[r²SCAN+rVV10] Ti-Pt-Cu compound TiPtCu4 (space group F-43m, cubic): unit-cell volume (24 atoms) = 301.8 Å³, volume per atom = 12.58 Å³
[r²SCAN] rubidium cobalt plutonium oxide Rb2CoPu3O12 (space group R-3m, rhombohedral): cell volume V (hexagonal axes, Z = 3) = 877.5 Å³
[r²SCAN] Ta-Mo-Ir compound Ta4Mo3Ir (space group Pmmm, orthorhombic): conventional cell volume = 131.6 Å³, number of atoms in the cell = 8, volume per atom = 16.45 Å³
[r²SCAN] B2C2Sm (space group P4/mbm, tetragonal): cell volume = 107.0 Å³, number of formula units Z = 2
[HSE06] La2CdPtO6 (space group R-3): unit cell volume (hexagonal axes) = 412.2 Å³, number of atoms in the cell = 30
[r²SCAN] zinc beryllium oxide ZnBe3O4 (space group P-43m, cubic): unit-cell volume = 64.32 Å³, number of atoms in the cell = 8
[r²SCAN] vanadium(III) fluoride (VF3) (space group Pnma, orthorhombic): cell volume V = 203.3 Å³, number of formula units Z = 4
[PBEsol] Y-Mg-Al-In compound Y6Mg2AlIn3 (space group I4mm, tetragonal): unit cell volume = 606.9 Å³, number of formula units Z = 2
[PBEsol] MoNi7 (space group Fm-3m): volume of the conventional unit cell (32 atoms) = 350.5 Å³
[r²SCAN] ScPdCuAl (space group F-43m): unit cell volume (16 atoms) = 246.2 Å³
[PBEsol] α-cristobalite-like CO2 (space group P41212): unit cell volume = 90.82 Å³, number of formula units Z = 4, volume per atom = 7.568 Å³
[PBEsol] Ca3MgOS3 (space group Amm2, orthorhombic): volume of the unit cell (Z = 2) = 326.7 Å³
[PBEsol] LiC2HO2 (space group P-1, triclinic): unit cell volume (12 atoms) = 116.4 Å³
[HSE06] copper tantalum vanadium telluride Cu6TaVTe8 (space group P-4m2, tetragonal): unit cell volume = 430.1 Å³, number of formula units Z = 1
[r²SCAN] GaMo3O6 (space group P1): volume of the unit cell (Z = 8) = 959.2 Å³
[HSE06] barium calcium oxide Ba4CaO5 (space group I4/m, tetragonal): unit cell volume = 393.4 Å³, number of formula units Z = 2, volume per atom = 19.67 Å³